Simulation summary

## MgTi3C2N2 (space group P-3m1)
DFT (r2SCAN) results
density: 4.59 g/cm^3
energy above the convex hull of competing phases: 20 meV/atom
crystal binding energy relative to isolated atoms: 6.33 eV/atom
Fermi-level density of states: 0.07 per eV per atom

## Ti2MoAu (space group Fm-3m)
MACE-MPA-0 (machine-learned potential) results
E_f: -0.25 eV/atom

## MgTiWO6 (space group P-31c)
DFT (r2SCAN) results
Bader partial charge averaged over Mg sites: 1.79 e
Bader partial charge averaged over Ti sites: 2.33 e
Bader partial charge averaged over W sites: 3.14 e
Bader partial charge averaged over O sites: -1.21 e

## Al2MoO6 (space group P42/mnm), holes
r2SCAN+SOC results
remark: The undoped crystal's own electrons and holes change the coefficient by 10 μV/K or more up to 10¹⁸ per cm³ at 900 K, and the second set's often at heavier doping and lower temperature too. Those values hang on the gap, and on giving electrons and holes the same relaxation time. r2SCAN usually makes a gap too narrow. HSE06 gives these bands a gap of 2.21 eV
highest power factor normalised by the relaxation time at 300 K: 5.6 ×10¹⁰ W/(m K² s)
highest power factor normalised by the relaxation time at 600 K: 15 ×10¹⁰ W/(m K² s)
highest power factor normalised by the relaxation time at 900 K: 25 ×10¹⁰ W/(m K² s)

## TaFeAs (space group F-43m), (100) surface, no spin
DFT (r2SCAN) results
surface energy γ: 2.82 J m⁻²

## Ni2MnGeO6 (space group R3)
r2SCAN+U results
effective DOS N_v (T = 300 K): 1.9e+20 cm^-3
VB1–VB2 splitting in the spin channel of the VBM: 0.00 eV
energy separation between the spin-up and spin-down valence-band maxima: 0.82 eV

## Sc4PdPt3 (space group P4/mmm)
DFT (r2SCAN) results
real relative permittivity (n² − k²) at 633 nm: -5.6
optical dielectric constant (imaginary part, 633 nm): 6.4

## CuAl2-type iron digermanide(312) surface
DFT (r2SCAN) results
surface energy γ: 1.23 J m⁻²

## CdBiP (space group I212121)
DFT (r2SCAN) results
density: 7.050 g/cm^3
nearest-neighbor distance averaged over all atoms: 2.623 Å
a: 4.920 Å
unit-cell parameter b: 7.458 Å
unit-cell parameter c: 9.049 Å
avg. NN distance at the Bi site (2 neighbors): 2.644 Å

## Y3C2 (space group R-3c)
DFT (r2SCAN) results
yttrium 4d density of states at the Fermi energy per eV per yttrium atom: 0.45
carbon 2p density of states at the Fermi energy per eV per carbon atom: 0.21

## largely disordered AlIr on amorphous Al2O3 with 7 O/nm² between them
r2SCAN with HSE06 band edges results
remark: a learned potential made the glass; doubtful
p-type barrier height: 3.549 eV

## Ca6As2PBr3 (space group C2/m)
r2SCAN+rVV10 results
atomic volume: 27.4 Å³ per atom

## CsTl2NbF8 (space group P2/m)
DFT (r2SCAN) results
effective mass of electrons: 26.00 m0

## CaBi2O4 (space group C2/m), interstitial O, in the growth that favours it most
r2SCAN with HSE06 band edges results
defect formation enthalpy with the Fermi energy at midgap: 1.57 eV

## La3Zn4Sn4 (space group Immm)
DFT (r2SCAN) results
average Bader volume of La: 25.1 Å³
average Bader volume of Zn: 19.8 Å³
average Bader volume of Sn: 29.8 Å³

## Ti3MnAl2 (space group Cmmm)
DFT (r2SCAN) results
saturation magnetic polarisation J_s: 0.13 T
spin polarization at the Fermi level: 47 %